First-principles data

crystal; symmetry; theory; result
Co2O; Pnnm, no. 58; GGA-PBEsol; "cell volume V 58.59 Å³; number of formula units Z 2"
marcasite-type copper diselenide; -; PET-MAD-S 1.6 (machine-learned potential); "unit-cell volume 117.4 Å³; number of formula units Z 2"
B9C2N9; P1, no. 1; rev-vdW-DF2; conventional cell volume (60 atoms) 531.6 Å³
AlFe2Mn; I4/mmm, no. 139; GGA-PBEsol; "unit cell volume 87.63 Å³; number of formula units Z 2"